DFT results

At the AM05 level, a neutral Br vacancy in Cs2ScCoBr6 (space group P-3m1) (30-atom cell, from the pure elements) (remark: doubtful: it includes the strain energy of another functional's geometry) shows a formation energy of 3.40 eV.
According to PET-OMat-S (machine-learned potential), CNNbTi (space group R3m, #160) has a lowest Γ-point phonon frequency excluding acoustic modes (imaginary reported as negative) of 156.2 cm^-1.
According to r2SCAN, CaGa4 (space group I4/mmm, #139) has a mean density of states in a window of roughly ±0.2 eV centred on E_F of 0.179 states/eV per atom, a ħω_p (directional average) of 5.057 eV, a free-carrier plasma energy in the ab plane of 5.851 eV, a Drude plasma frequency for light polarized along c of 2.873 eV, a direction-averaged ρλ of 21.54 10⁻¹⁶ Ω m² and a resistivity–mean free path product in the basal plane of 16.54 10⁻¹⁶ Ω m².
At the PET-OMat-S (machine-learned potential) level, Cu2CrSiSe4 (space group Pmn21) (+2.4% biaxial strain in the (100) plane) shows a strain energy E_s of 6.682 meV/atom and a mean in-plane normal stress in the tension-positive convention of 1.970 GPa.
At the r2SCAN level, Ag2Cs2GaIn5Rb2Te12 (space group C2/c, #15) shows a compression modulus of 21 GPa.
According to PBEsol, MnGa (space group Cmcm) has a lowest Γ-point phonon frequency excluding acoustic modes (imaginary reported as negative) of 71.05 cm^-1.
At the r2SCAN level, Ba3CaO6Sr2 (space group C2/m, #12) (at 300 K) shows a cutoff frequency for 50% of the phonon heat transport in 100 nm grains of 66 cm^-1 and a cutoff frequency for 90% of the phonon heat transport in 100 nm grains of 306 cm^-1.
At the r2SCAN level, AgAsGa2P4Si2 (space group C2, #5) shows a volume per atom of 20.2 Å³/atom.
According to r2SCAN, Mn7AuN2 (space group P4/mmm) has a volume-normalized absorption cross section of a small nanosphere in water (400–700 nm) of 14 μm²/μm³ and a volume-normalized absorption cross section of a small nanosphere in water (700–1350 nm) of 5.3 μm²/μm³.
At the r²SCAN+SOC level, wurtzite boron arsenide shows an intrinsic a-axis conductivity normalised by the relaxation time τ at 900 K of 0.0052 ×10¹⁸ per Ω m s and an undoped conductivity σ along lattice vector c divided by scattering time τ at 900 K of 0.0020 ×10¹⁸ per Ω m s.
At the r²SCAN+rVV10 level, Pn-3m Ag2O(100) on Pmn21 Ag3PS4(100) shows a shortest interatomic distance across the interface of 2.14 Å.
According to r2SCAN, C2In3 (space group R-3m, #166) has a lowest Γ-point phonon frequency excluding acoustic modes (imaginary reported as negative) of 56.38 cm^-1.
At the HSE06+D3 level, indium monoselenide (space group C2/m, #12) (-1.5% biaxial strain in the (100) plane) shows a volume per atom of 27.5 Å³/atom.
According to r2SCAN, Al2As2K2O7 (space group P-3m1, #164) has a volume per atom of 16.3 Å³/atom.
According to r²SCAN+rVV10, hexagonal PtSb(10-11)/hexagonal In2Se3(10-10) has a shortest interatomic distance across the interface of 2.51 Å and an interface dipole potential step ΔV of -0.15 eV.
At the r2SCAN level, a neutral O monovacancy in MnO20Ru4Sr10 (space group I4/mmm, #139) (O-rich) shows a formation energy of 2.82 eV.